According to r²SCAN, MgAu$_4$Zn$_2$Sn (R-3m, #166) has a volume of the conventional unit cell (hexagonal axes, 24 atoms) of 434.2 Å³. At the r²SCAN level, Cd$_3$GeO$_5$ (P4/nmm, #129) shows a volume of the conventional unit cell (Z = 2) of 245.2 Å³. According to GGA-PBEsol, Cu3AgGe2S6 (P1) has a volume of the conventional unit cell of 227.0 Å³, a number of formula units Z of 1 and a volume per atom of 18.92 Å³. At the r2SCAN+rVV10 level, BeV$_2$O$_6$ (C2/c, #15) shows a volume of the conventional unit cell (Z = 4) of 472.7 Å³ and a volume per atom of 13.13 Å³. At the PBEsol+D3(BJ) level, RbICl$_2$ (rubidium dichloroiodide) (P6$_3$/mmc, #194) shows a volume of the conventional unit cell (8 atoms) of 340.5 Å³. At the r²SCAN level, CsGaSe$_2$ (I-42d, #122) shows a volume of the conventional unit cell of 519.7 Å³ and a number of atoms in the cell of 16. At the vdW-DF-cx level, full-Heusler Ni$_2$TiSn shows a volume of the conventional unit cell of 221.4 Å³ and a number of atoms in the cell of 16. According to GGA-PBE, MnFePtCo (Pmmm, #47) has a volume of the conventional unit cell (Z = 1) of 50.52 Å³.